First-principles data

Formula	Symmetry	Functional	Remark	Result
VMn₂GaO₆	R3, No. 146	CHGNet 0.3.0 (machine-learned potential)	-	c11 189.2 GPa; c12 135.2 GPa; c13 73.15 GPa; c33 140.0 GPa; c44 22.16 GPa
Mg₇Si₄O₁₄(OH)₂	C2, No. 5	revTPSS	in the model cell's axes, which needn't be the real crystal's	c11 252 GPa; c12 66.2 GPa; c13 88.0 GPa; c33 274 GPa; c44 87.5 GPa; c66 81.6 GPa